Computed values

Q: What does r2SCAN meta-GGA give for KZrS2 (R-3m)?
A: The distance between the nearest zirconium and sulfur atoms is 2.63 Å and the distance between the nearest potassium and sulfur atoms is 3.09 Å.

Task: estimate the r2SCAN+rVV10 result for rhombohedral InHgPSe (R3m).
Answer: distance between the nearest mercury and phosphorus atoms 2.47 Å, distance between the nearest indium and phosphorus atoms 2.55 Å and distance between the nearest indium and selenium atoms 2.62 Å

Q: What does r2SCAN meta-GGA give for triclinic Pt7Rh4Mo (P-1)?
A: The distance between the nearest molybdenum and platinum atoms is 2.72 Å, the distance between nearest platinum atoms is 2.72 Å and the distance between the nearest rhodium and platinum atoms is 2.72 Å.

Q: What does r2SCAN meta-GGA give for tetragonal magnesium sulfate (MgSO4) (I-4)?
A: The distance between the nearest sulfur and oxygen atoms is 1.47 Å and the distance between the nearest magnesium and oxygen atoms is 1.93 Å.